Crystal  Functional  Remark  Phonon contribution to the entropy at 300 K [k_B per atom]  Zero-point energy per atom [meV/atom]
non-crystalline cobalt-chromium-boron (52 at.% Co, 20 at.% Cr and 28 at.% B)  r²SCAN  a learned potential made the glass  2.72  54.9
amorphous Sb33Ag11S39Te17  r²SCAN+rVV10  a learned potential made the glass  5.10  26.2
amorphous In55Ge21Sn14W10 oxide  r²SCAN+rVV10  a learned potential made the glass  2.54  67.9
amorphous B55Si28H17 at 1.849 g/cm³  r²SCAN+rVV10  a learned potential made the glass  1.29  124
SiC2.346N0.5 glass (mass density 2.732 g cm⁻³)  r²SCAN+rVV10  a learned potential made the glass  1.007  131
Ta-Al-Hf-O glass (cation ratio Ta:Al:Hf = 38:31:31)  r²SCAN+rVV10  a learned potential made the glass  2.24  75.7
amorphous Sb16Ge14Se53Te17  r²SCAN+rVV10  a learned potential made the glass  5.30  23.8
phosphorus-selenium glass (13 at.% P and 87 at.% Se)  r²SCAN+rVV10  a learned potential made the glass  5.06  28.0
ZTO glass (Zn:Sn = 74:26)  r²SCAN+rVV10  a learned potential made the glass  2.69  60.7
amorphous Si64Zr17Ca10Al9 oxynitride with 28% N  r²SCAN+rVV10  a learned potential made the glass  1.76  95.0
amorphous Co72Hf15Al7Cr6  r²SCAN  a learned potential made the glass  3.81  34.5
ITO glass (In:Sn = 64:36)  r²SCAN+rVV10  a learned potential made the glass  2.57  63.5
non-crystalline iron-titanium-boron (56 at.% Fe, 20 at.% Ti and 24 at.% B)  r²SCAN  a learned potential made the glass  2.87  51.9
germanium-tellurium-sulfur glass (6 at.% Ge, 44 at.% Te and 50 at.% S)  r²SCAN+rVV10  a learned potential made the glass  4.88  30.0
amorphous In48Ga36Sn16 oxide  r²SCAN+rVV10  a learned potential made the glass  2.51  65.5
Si0.289C0.373N0.337:H glass (17 at.% H, mass density 2.138 g cm⁻³)  r²SCAN+rVV10  a learned potential made the glass  1.120  151